At the r2SCAN+U level, copper bismuthate (I4cm) shows a nearest-neighbour bond length d(Cu–O) of 1.93 Å and a nearest-neighbour bond length d(Bi–O) of 2.20 Å.

At the r²SCAN level, cesium hexafluoroiridate(IV) (P-3m1) shows a shear modulus of 11.5 GPa, a Young's modulus (Y) of 29.9 GPa, a Poisson's ratio (μ) of 0.30, a theoretical density of 5.65 g/cm³, a bulk modulus (K) of 24.7 GPa and an A^U of 0.28.

According to r²SCAN, Al16Co7Zr6 (Fm-3m) has a theoretical electronic band gap of 0.00 eV.

According to HSE06+SOC, conduction-band electrons in Sn2MgO3 (Pnma) has a S (600 K, doping 1e+18 cm⁻³) of -542 uV/K, a S (600 K, doping 1e+19 cm⁻³) of -346 uV/K, a S (600 K, doping 1e+20 cm⁻³) of -174 uV/K and a S (600 K, doping 1e+21 cm⁻³) of -81 uV/K.